Computed values

Sr2LaMg2In2 (space group R-3m) | DFT-r2SCAN | energy above hull (E_hull): 49 meV/atom | cohesive energy: 2.64 eV per atom | density of states at the Fermi level: 0.40 per eV per atom | γ_band: 6.58 mJ/(mol K²) | density: 3.98 g/cc